Calculated properties

We ran r2SCAN+rVV10 on tetragonal InGaSb2(100) [zincblende (110)] with a cubic Pd13Te3(110) overlayer and found that its shortest interatomic distance across the interface is 2.37 Å and its interfacial dipole is 0.66 eV.

We ran r2SCAN+rVV10 on rhombohedral AlF3(01-12) with a cubic LaSe(100) overlayer and found that its shortest interatomic distance across the interface is 2.42 Å and its interfacial dipole is -2.88 eV.

We ran r2SCAN+rVV10 on cubic Si(111) with a monoclinic LuNbO4(22-1) overlayer, coincidence cell 2 and found that its shortest interatomic distance across the interface is 1.70 Å.

When Pca21 CoAsS(010) on P-4m2 AlGaAs2(001) [zincblende (100)] is calculated with r2SCAN+rVV10, the shortest interatomic distance across the interface is 2.41 Å.

When Pm-3m ScAl3(100) on R-3m NaRhO2(10-14) is calculated with r2SCAN+rVV10, the shortest interatomic distance across the interface is 1.85 Å and the interfacial dipole is 0.35 eV.

When TiO2(100) (P42/mnm) with a hexagonal PtSn(10-11) overlayer is calculated with r2SCAN+rVV10, the shortest interatomic distance across the interface is 2.06 Å and the interfacial dipole is -0.606 eV.

When Im-3m K(110) on R3m MoS2(0001) is calculated with r2SCAN+rVV10, the shortest interatomic distance across the interface is 3.05 Å and the interfacial dipole is -2.30 eV.

We ran r2SCAN+rVV10 on orthorhombic BaBr2(001) with a cubic Al(111) overlayer and found that its shortest interatomic distance across the interface is 2.73 Å and its interfacial dipole is 0.461 eV.

When cubic ThO2(110) with a cubic BaMoO3(110) overlayer is calculated with r2SCAN+rVV10, the shortest interatomic distance across the interface is 2.35 Å and the interfacial dipole is 1.52 eV.

When rhombohedral LaAlO3(10-14) with a cubic Cu(110) overlayer, coincidence cell 2 is calculated with r2SCAN+rVV10, the shortest interatomic distance across the interface is 1.90 Å and the interfacial dipole is 0.804 eV.

We ran r2SCAN+rVV10 on orthorhombic CaSnO3(010) with a hexagonal AuSn(10-10) overlayer and found that its shortest interatomic distance across the interface is 2.10 Å and its interfacial dipole is 0.0245 eV.

When P63/mmc Zr2InN(0001) on Fd-3m ZnGa2O4(111) is calculated with r2SCAN+rVV10, the shortest interatomic distance across the interface is 2.15 Å and the interfacial dipole is 3.11 eV.